Calculated properties

Crystal, Space group, System, Functional, Remark, Result
Mo₂W₃N₅, P6̄m2, -, PET-MAD-S 1.6 (machine-learned potential), -, lowest q = 0 optical phonon frequency ν_opt (minus sign if imaginary) 48.15 cm-1
Ta5Cu, C2/m, -, GGA-PBEsol, -, lowest q = 0 optical phonon frequency ν_opt (minus sign if imaginary) 98.49 cm-1
ZrRhPdAu, Pmmm, -0.8% strain applied along the [010] axis, r2SCAN meta-GGA, -, lowest q = 0 optical phonon frequency ν_opt (minus sign if imaginary) 112.7 cm-1
HfTiZnGa, I4̄m2, -, GGA-PBEsol, -, lowest q = 0 optical phonon frequency ν_opt (minus sign if imaginary) 155.5 cm-1; ρ_ph(300 K) in the ab plane 24.12 uOhm cm; phonon-limited electrical resistivity ρ_c at room temperature 68.30 uOhm cm; EPC constant λ 0.393; electron MFP at room temperature 4.330 nm
IrPt3Rh4, R-3m, -, HSE06 hybrid DFT, -, lowest q = 0 optical phonon frequency ν_opt (minus sign if imaginary) 108.2 cm-1
NbSi₇C₃Ge₅, R3m, -, PET-MAD-S 1.6 (machine-learned potential), -, lowest q = 0 optical phonon frequency ν_opt (minus sign if imaginary) 38.00 cm-1
GaAl₃As₄, P3̄m1, -, GFN1-xTB (tight binding), doubtful: it relaxed to a cell whose proportions differ from the given one's by over 8%, lowest q = 0 optical phonon frequency ν_opt (minus sign if imaginary) 52.88 cm-1
Mg₂Zn₂SeS₃, C2, -, r2SCAN meta-GGA, -, lowest q = 0 optical phonon frequency ν_opt (minus sign if imaginary) 93.39 cm-1; average high-frequency dielectric constant 4.681; mean long-wavelength refractive index 2.164